First-principles data

Calculations on MoNb3N4 (#187) with PBEsol yield a lowest Γ-point phonon frequency excluding acoustic modes (imaginary reported as negative) of 115.0 cm-1, a phonon-induced electrical resistivity parallel to the basal plane at 300 K of 25.80 micro-ohm cm, a phonon-induced electrical resistivity in the c direction at 300 K of 107.1 micro-ohm cm, a λep of 0.419 and an electron mean free path λ (300 K) of 6.043 nm.
With PBEsol, we obtain for cubic TiH2 (4.5 GPa) a lowest Γ-point phonon frequency excluding acoustic modes (imaginary reported as negative) of 1206 cm-1.
With LDA, we obtain for Ti (P6/mmm) (at 12 GPa) a lowest Γ-point phonon frequency excluding acoustic modes (imaginary reported as negative) of 136.0 cm-1.
Calculations on CaF2 (#225) (uniaxial strain ε = -1.5% along [110]) with PBE yield a lowest Γ-point phonon frequency excluding acoustic modes (imaginary reported as negative) of 234.8 cm-1.
Calculations on Al2InAs3 (#156) with PBEsol yield a lowest Γ-point phonon frequency excluding acoustic modes (imaginary reported as negative) of 46.52 cm-1, an average lattice thermal conductivity at 300 K of 20.06 W/(m·K), a basal-plane (⊥ c) lattice thermal conductivity at T = 300 K of 23.89 W/(m·K), a lattice thermal conductivity parallel to c (300 K) of 12.39 W/(m·K) and an average lattice thermal conductivity of the isotopically pure crystal at 300 K of 20.08 W/(m·K).
With PBEsol, we obtain for tetragonal InLiO2 a lowest Γ-point phonon frequency excluding acoustic modes (imaginary reported as negative) of 125.7 cm-1.
Calculations on rock-salt NaCl (+1.5% biaxial (001) strain at constant perpendicular cell length) with LDA yield a lowest Γ-point phonon frequency excluding acoustic modes (imaginary reported as negative) of 173.6 cm-1.
Calculations on NbZrCN (#156) with SevenNet-l3i5 (machine-learned potential) yield a lowest Γ-point phonon frequency excluding acoustic modes (imaginary reported as negative) of 184.4 cm-1.
Calculations on hexagonal LiO (#194) with PBEsol yield a lowest Γ-point phonon frequency excluding acoustic modes (imaginary reported as negative) of 134.4 cm-1.
With PBE, we obtain for CdCS3 (#167) a lowest Γ-point phonon frequency excluding acoustic modes (imaginary reported as negative) of -60.15 cm-1.
Calculations on Al2NP (#166) with PBE yield a lowest Γ-point phonon frequency excluding acoustic modes (imaginary reported as negative) of 175.9 cm-1.
Calculations on InGaSb2N4 (I-4) with PET-OMAD-S (machine-learned potential) yield a lowest Γ-point phonon frequency excluding acoustic modes (imaginary reported as negative) of -224.4 cm-1.
Calculations on InNaCs2F6 (#225) with PBEsol yield a lowest Γ-point phonon frequency excluding acoustic modes (imaginary reported as negative) of 70.86 cm-1, an average lattice thermal conductivity at 300 K of 1.074 W/(m·K) and an average lattice thermal conductivity of the isotopically pure crystal at 300 K of 1.074 W/(m·K).
Calculations on tetragonal Pt2Si (3 GPa) with RPBE yield a lowest Γ-point phonon frequency excluding acoustic modes (imaginary reported as negative) of 130.9 cm-1.
With PET-OMat-S (machine-learned potential), we obtain for Al5CuMoW (#123) a lowest Γ-point phonon frequency excluding acoustic modes (imaginary reported as negative) of 92.37 cm-1.
With LDA, we obtain for 4H-Ge (+2.25% biaxial (0001) strain at constant perpendicular cell length) a lowest Γ-point phonon frequency excluding acoustic modes (imaginary reported as negative) of 50.20 cm-1.